First-principles data

Ru2PtAl3 [P4/mmm] by PBEsol+DMFT → electronic specific heat coefficient 5.568 mJ/(mol K²)
tetragonal Ca2PdCu3Ga4 [P-4m2, No. 115] by r2SCAN meta-GGA → ΔE_hull 25 meV atom⁻¹, E_coh 3.57 eV/atom, density of states at the Fermi energy 0.42 per eV per atom, bare Sommerfeld coefficient 10.0 mJ/(mol K²), mass density 6.16 g/cm³
Co4Pt5Cu [P4/mmm], +1% biaxial strain in the (001) plane by PBEsol+DMFT → electronic specific heat coefficient 181.1 mJ/(mol K²)
orthorhombic Zr3RhPt2ZnIn2 [Amm2, No. 38] by r2SCAN meta-GGA → ΔE_hull 13 meV atom⁻¹, E_coh 5.31 eV/atom, density of states at the Fermi energy 0.60 per eV per atom, bare Sommerfeld coefficient 12.78 mJ/(mol K²), mass density 10.54 g/cm³, E_form (SOC) -0.852 eV/atom
monoclinic Ca2Pt2Ge [C2/c, No. 15] by r2SCAN meta-GGA → CV,m at 50 K 47.0 J/(mol K), CV,m at 100 K 90.0 J/(mol K), CV,m at 200 K 114.0 J/(mol K), CV,m at 298 K 119.5 J/(mol K), CV,m at 600 K 123.5 J/(mol K), CV,m at 1000 K 124.5 J/(mol K)
rhombohedral Ta2Ni3Si [R-3m, No. 166] by r2SCAN meta-GGA → ΔE_hull 14 meV atom⁻¹, E_coh 6.27 eV/atom, density of states at the Fermi energy 0.49 per eV per atom, bare Sommerfeld coefficient 7.02 mJ/(mol K²), mass density 12.22 g/cm³, E_form (SOC) -0.513 eV/atom
tetragonal LaHfGa [P4/nmm, No. 129] by r2SCAN meta-GGA → ΔE_hull 82 meV atom⁻¹, E_coh 4.78 eV/atom, density of states at the Fermi energy 0.82 per eV per atom, bare Sommerfeld coefficient 5.76 mJ/(mol K²), mass density 8.23 g/cm³, E_form (SOC) -0.402 eV/atom
rhombohedral graphite (C) [R-3m] by r²SCAN+rVV10 → CV,m at 50 K 0.5 J/(mol K), CV,m at 100 K 1.7 J/(mol K), CV,m at 200 K 4.9 J/(mol K), CV,m at 298 K 8.4 J/(mol K), CV,m at 600 K 16.4 J/(mol K), CV,m at 1000 K 21.0 J/(mol K); vs experiment: C (diamond, Fd-3m): heat capacity 6.113 J/(mol K) (298 K)
MoPt [Amm2] by PBEsol+DMFT → electronic specific heat coefficient 4.042 mJ/(mol K²)
CaLa5Sn3 [P63/mcm] by r2SCAN meta-GGA → ΔE_hull 16 meV atom⁻¹, E_coh 4.23 eV/atom, density of states at the Fermi energy 0.56 per eV per atom, bare Sommerfeld coefficient 11.88 mJ/(mol K²), mass density 6.24 g/cm³, E_form (SOC) -0.734 eV/atom
CsPr2Ag3Te5 [Cmcm] by r²SCAN+rVV10 → vibrational entropy at 50 K 113 J/(mol K), vibrational entropy at 100 K 255 J/(mol K), vibrational entropy at 200 K 431 J/(mol K), vibrational entropy at 298 K 538 J/(mol K), vibrational entropy at 600 K 727 J/(mol K), vibrational entropy at 1000 K 867 J/(mol K)
rhombohedral V2Cr3Ru [R-3m, No. 166], on the lattice of Ta2Cr3Ru by PBEsol+DMFT → electronic specific heat coefficient 48.072 mJ/(mol K²)